[GGA-PBEsol] β-lithium aluminide (Fd-3m, no. 227), -1.5% [111] uniaxial strain (remark: doubtful): Drude plasma energy (in the basal plane) = 3.179 eV
[r²SCAN] hexagonal ThPdSn (P-62m, no. 189): volume = 24.5 Å³ per atom
[r²SCAN+rVV10] trigonal CuGeI2 (P-3m1, no. 164): density = 5.42 g/cm³, energy above competing phases = 63 meV/atom, cohesive energy = 2.94 eV/atom
[r²SCAN+U] cubic Ba2UVO6 (Fm-3m, no. 225): density = 7.47 g/cm³, energy above competing phases = -38 meV/atom
[r²SCAN] tetragonal BaIn2Te4 (I422, no. 97): formation energy = -0.97 eV per atom
[r²SCAN+rVV10] Ca2Mn4As3P (P-3m1): mean electron effective mass = 1.17 electron masses
[B3LYP] rhombohedral LiMnF3 (R-3, no. 148), (11-20) in-plane biaxial strain of -1.5%: computed smallest direct gap = 5.764 eV, largest spin moment on one atom = 4.593 μB
[r²SCAN] C36 MgNi2 (P63/mmc, no. 194) (remark: the magnetic order is undecided): net magnetic moment = 0.18 μB per atom
[LDA] HfGe2, (001) film, about 9 Å thick, with Nb for the outermost Hf: density of states within about 0.2 eV of the Fermi level = 0.358 states/eV per atom
[r²SCAN] cubic CsCaCrF6 (F-43m, no. 216): computed least direct gap = 3.68 eV
[r²SCAN+rVV10] tetragonal ordered Rb0.5Na0.5Au (I4/mcm, no. 140): volume = 27.8 Å³ per atom
[r²SCAN+rVV10] tetragonal V4Se4S5I4 (P4/nmm, no. 129): density = 4.12 g/cm³, energy above competing phases = 11 meV/atom, cohesive energy = 3.76 eV/atom